DFT results

Formula	Space group	Functional	Remark	Result
CoAl2O4	Fd-3m	PET-OMat-S (machine-learned potential)	not the ground state	volume of the conventional unit cell 547.1 Å³; number of atoms in the cell 56; volume per atom 9.769 Å³
Pb2STe	Pmc2_1	AM05	-	unit-cell volume 300.1 Å³; number of formula units Z 2; volume per atom 37.52 Å³
Cs6TeSO8F2	F-43m	PET-OMAD-S (machine-learned potential)	-	unit cell volume (72 atoms) 1762 Å³; volume per atom 24.47 Å³
NbMoB	Cmcm	r2SCAN meta-GGA	-	cell volume V (12 atoms) 154.4 Å³
GePbV2	Pmmm	PET-OMat-S (machine-learned potential)	-	volume of the unit cell 69.61 Å³; number of atoms in the cell 4
YSeF	P-6m2	WC	-	volume of the conventional unit cell 53.05 Å³; number of formula units Z 1
BPt2	P6_3/mmc	DFT (PBEsol)	-	unit cell volume (Z = 2) 75.26 Å³; volume per atom 12.54 Å³
ordered YSc0.5In1.5N3	C2	PET-MAD-S 1.6 (machine-learned potential)	-	volume of the conventional unit cell (24 atoms) 313.1 Å³; volume per atom 13.05 Å³
GePt2Rb2	R-3m	optB86b-vdW	-	unit cell volume (hexagonal axes, Z = 3) 529.8 Å³
CrO2Pd delafossite	-	revPBE	-	cell volume (hexagonal axes) 139.6 Å³; number of formula units Z 3
Ge4Si4TaW3	Cm	r2SCAN meta-GGA	-	volume of the conventional unit cell 347.4 Å³; number of atoms in the cell 24
ordered Hf0.5Zr0.5S2	P-4m2	DFT (PBEsol)	-	unit cell volume (6 atoms) 119.0 Å³
hcp Dy	P6_3/mmc	PBE+D3	-	unit-cell volume 60.60 Å³; number of atoms in the cell 2
hcp Zn	P6_3/mmc	r2SCAN+rVV10	-	unit cell volume (2 atoms) 28.16 Å³
C2NaO6Sm	R-3	r2SCAN meta-GGA	-	volume of the conventional unit cell (hexagonal axes, Z = 3) 371.1 Å³
KNbO8V2	Pnma	r2SCAN+rVV10	-	unit cell volume 694.1 Å³; number of formula units Z 4; volume per atom 14.46 Å³